Computed values

Co3Ag2 (I4/mmm); PBEsol+DMFT; electronic heat capacity coefficient: 100.40 mJ/(mol K²)
W5Mo (P-3m1), on the lattice of Ta5Mo; PBEsol+DMFT; electronic heat capacity coefficient: 7.176 mJ/(mol K²)
Fe4YAs2 (P42/mnm); PBEsol+DMFT; electronic heat capacity coefficient: 49.140 mJ/(mol K²)
AlFe5Ti4 (P4/mmm), (110) surface, 4.1 Å film; PBEsol+DMFT; electronic heat capacity coefficient: 100.6 mJ/(mol K²)
NiF5 (C2/c); PBEsol+DMFT; electronic heat capacity coefficient: 126.00 mJ/(mol K²)
CrVCaB6 (Imm2), -1.6% biaxial strain in the (001) plane; PBEsol+DMFT; electronic heat capacity coefficient: 10.467 mJ/(mol K²)
Ga2AlCo2 (P-3m1), on the lattice of Co2AlSi2; PBEsol+DMFT; electronic heat capacity coefficient: 12.940 mJ/(mol K²)
Au2CoSc3 (P4/mmm), on the lattice of Sc3CoPd2; PBEsol+DMFT; electronic heat capacity coefficient: 10.794 mJ/(mol K²)
MoSi (P213); PBEsol+DMFT; electronic heat capacity coefficient: 3.632 mJ/(mol K²)
VMo3S8 (P-6m2), -0.75% biaxial strain in the (0001) plane; PBEsol+DMFT; electronic heat capacity coefficient: 11.74 mJ/(mol K²)
Nb8Co (I4/mmm); PBEsol+DMFT; electronic heat capacity coefficient: 21.753 mJ/(mol K²)
Al11Cr4 (P-1), at 8 GPa; PBEsol+DMFT; electronic heat capacity coefficient: 32.17 mJ/(mol K²)